PBEsol gives In4Ga2P5As (P3m1, #156) (remark: doubtful: the gap is so narrow that the bands may be crossed or inverted) a calculated band gap of 0.1 eV.

r2SCAN predicts that Ta3NbZn8 (P3m1, #156) has an interband ε2 (3 eV) of 12 and an interband ε2 (5 eV) of 8.4.

r2SCAN gives Y3ZrN4 (Cmmm, #65) a phonon energy below which half of the resistivity at 77 K lies of 21 meV.

r2SCAN gives Ba3SrYb2Re2O12 (Cm, #8) a mean Bader basin volume (Ba) of 22.3 Å³, a mean Bader basin volume (Sr) of 17.5 Å³, a mean Bader basin volume (Yb) of 12.0 Å³, a mean Bader basin volume (Re) of 9.8 Å³ and a mean Bader basin volume (O) of 13.3 Å³.

r2SCAN gives BaAgPdF6 (P1, #1) a nearest neighbours (Pd–F) of 1.96 Å, a nearest neighbours (Ag–F) of 2.44 Å and a nearest neighbours (Ba–F) of 2.64 Å.

r²SCAN+rVV10 predicts that ZnSb2F8 (C2/m, #12) (remark: has imaginary modes) has a most imaginary phonon frequency of -23 cm-1, a highest phonon frequency of 596 cm-1 and a highest longitudinal phonon frequency at gamma of 596 cm-1.

r²SCAN+rVV10 gives Cs2Na2NpSe4 (C2/m, #12) an electron density of states mass of 13 m_e, an effective density of conduction states at 300 K of 1.2e+21 per cm³, a distance to the next conduction band of its spin of 0.00 eV, a distance to the conduction bottom of the other spin of 1.10 eV, a hole mass of 2.0 m_e and a hole density of states mass of 2.1 m_e.

r2SCAN predicts that the (010) surface of FePt2 (Cmcm) (ending in Pt over Pt) has a work function of 5.3 eV.

r2SCAN predicts that CaAg2P2 (I4/mmm) has a colour CIELAB (L*) of 71, a colour CIELAB (a*) of -3, a colour CIELAB (b*) of 0.00 and a colour CIELAB (C*) of 3.

r²SCAN+rVV10 with HSE06 band edges predicts that a missing bismuth atom in BaMgBiF (P4/nmm, #129) (in the growth that favours it most) has a formation energy with Fermi level at valence band top (charge +2) of 0.26 eV, a formation energy with Fermi level at valence band top (charge +1) of 0.33 eV, a formation energy with Fermi level at valence band top (charge 0) of 1.46 eV, a formation energy with Fermi level at valence band top (charge -1) of 3.01 eV and a formation energy with Fermi level at valence band top (charge -2) of 5.02 eV.

PET-OMat-S (machine-learned potential) predicts that TiW2NbSi4 (Pmm2, #25) (remark: without LO-TO splitting) has a highest zone-center phonon of 414 cm⁻¹.

r²SCAN+rVV10 gives Li2CaThCl8 (P-1, #2) a hole mass (at 16° from b) of 3.5 m_e and a hole mass (at 17° from the normal to the bc plane) of 11 m_e.